{"formula": "ScTi2Al5", "sg": "I4/mmm, No. 139", "xc": "r2SCAN", "Ti NQCC (absolute value) [MHz]": 12.7, "highest Ti NQR frequency [MHz]": 2.71}
{"formula": "CuPdAsO6", "sg": "P-31c", "xc": "r2SCAN", "As NQCC (absolute value) [MHz]": 16.6, "highest As NQR frequency [MHz]": 8.30, "electric field gradient V_zz at O [×10²¹ V/m²]": -14.2, "EFG asymmetry (O)": 0.05, "O NQCC (absolute value) [MHz]": 8.79, "highest O NQR frequency [MHz]": 2.64}